First-principles data

wurtzite OZn, Zn vacancy diffusion, q = -2
functional: RPA+ on r2SCAN's orbitals
remark: not checked against measurements
migration barrier (one hop, over the shortest distance, 3.21 Å): 1.07 eV

HfSiO4, Na migration by the interstitial mechanism, zircon-type, charge +1
functional: HSE06
remark: this method missed its lab check
migration barrier (along [0 0 1]): 0.17 eV

fluorite-type CaF2, interstitial Br (Br_i) diffusion, q = +1
functional: HSE06
migration barrier (in all three dimensions): 1.17 eV

zircon-type O4SiZr, interstitial Cu (Cu_i) diffusion, q = +1
functional: CCSD(T) embedded in RPA+
remark: this method missed its lab check
migration barrier (along [0 0 1]): 0.07 eV

3C-CSi, interstitial Sn (Sn_i) diffusion, q = +2
functional: RPA+ on HSE06's orbitals
remark: The final single points moved r2SCAN's barrier by +0.29 eV, so it depends on the k-points, or on which electronic state a run finds; In r2SCAN another form that isn't compact lies up to 0.3 eV below the one that the barrier counts from; At the lowest form or the saddle a carrier is only weakly bound, and spreads over much of the supercell; At the highest saddle the closed shell isn't the lowest electronic state; r2SCAN's value in the smaller cell, where this and the later corrections are taken, differs from the larger cell's by 0.20 eV; HSE06's gap at that k-point is only 0.48 eV in one structure, and the RPA is unsure at small gaps; The program warned of gap_may_close; this method missed its lab check
migration barrier (in all three dimensions): 3.87 eV

ZrO2, Al migration by the vacancy mechanism, monoclinic, on Zr's site, paired with a vacancy of Zr, charge -5
functional: RPA+ on HSE06's orbitals
remark: The guest and the vacancy have formal charges of one sign, so they may repel, and be kept together only by the definition; this method missed its lab check
migration barrier (along [0 0 1]): 1.92 eV

GaSn3Zr5 (P63/mcm, no. 193), Zr vacancy diffusion, path: the easiest
functional: r2SCAN on a learned potential's paths
migration barrier: 1.78 eV

anatase O2Ti, interstitial Ag (Ag_i) diffusion, q = +2, unpaired electrons: 1
functional: RPA+ on HSE06's orbitals
remark: this method missed its lab check
migration barrier (in all three dimensions): 1.07 eV